DFT results

Q: What does DFT-LDA give for rhombohedral ScAl<sub>2</sub>Ga<sub>2</sub>N<sub>5</sub> (space group R3m)?
A: The conventional cell volume (hexagonal axes) is 339.2 Å³ and the number of formula units Z is 3.

Q: What does r2SCAN meta-GGA give for rhombohedral ZnTi(BO<sub>3</sub>)<sub>2</sub> (space group R-3)?
A: The conventional cell volume (hexagonal axes, Z = 3) is 273.3 Å³.

Q: What does DFT (PBEsol) give for hexagonal LaCu<sub>2</sub> (space group P6/mmm)?
A: The conventional cell volume (Z = 1) is 59.68 Å³ and the volume per atom is 19.89 Å³.

Task: estimate the r2SCAN meta-GGA result for orthorhombic Ta<sub>2</sub>Nb<sub>3</sub>W (space group Cmmm).
Answer: conventional cell volume (Z = 2) 211.1 Å³ and volume per atom 17.59 Å³

Task: estimate the r2SCAN meta-GGA result for hexagonal NiAl<sub>3</sub> (space group P-6m2).
Answer: conventional cell volume (Z = 1) 56.35 Å³

Q: What does r2SCAN meta-GGA give for rhombohedral KLuTa<sub>6</sub>Cl<sub>18</sub> (space group R3)?
A: The conventional cell volume (hexagonal axes, Z = 3) is 1911 Å³.

Task: estimate the r2SCAN meta-GGA result for orthorhombic SnGe<sub>2</sub>Si<sub>5</sub> (space group Pmm2).
Answer: conventional cell volume 179.1 Å³ and number of formula units Z 1

Task: estimate the PET-OMat-S (machine-learned potential) result for orthorhombic TiTa<sub>3</sub>Si<sub>2</sub> (space group Fmm2).
Answer: conventional cell volume 384.2 Å³, number of atoms in the cell 24 and volume per atom 16.01 Å³

Q: What does DFT-LDA give for MgScSn2 (space group P4/mmm)?
A: The conventional cell volume (4 atoms) is 85.41 Å³.

Task: estimate the r2SCAN meta-GGA result for Ba1 H6 Pt1 (space group R-3m).
Answer: conventional cell volume (hexagonal axes, Z = 3) 286.8 Å³

Task: estimate the r2SCAN meta-GGA result for orthorhombic Sc<sub>4</sub>As<sub>3</sub>S (space group Cmmm).
Answer: conventional cell volume (16 atoms) 317.3 Å³

Q: What does DFT (PBEsol) give for trigonal Zn<sub>2</sub>SSe (space group P3m1)?
A: The conventional cell volume is 165.8 Å³ and the number of formula units Z is 2.

Q: What does DFT (PBE) give for δ-Al<sub>3</sub>Ni<sub>2</sub>?
A: The conventional cell volume is 69.40 Å³ and the number of formula units Z is 1.

Task: estimate the DFT (PBE) result for Pt6Sb2P (space group I4/mmm).
Answer: conventional cell volume 318.8 Å³ and number of formula units Z 2

Task: estimate the r2SCAN meta-GGA result for Sc2In3Al3S12 (space group P312).
Answer: conventional cell volume 624.0 Å³ and number of formula units Z 1

Task: estimate the OFR2 result for cubic AuCu (space group Pm-3m).
Answer: conventional cell volume 28.51 Å³ and number of formula units Z 1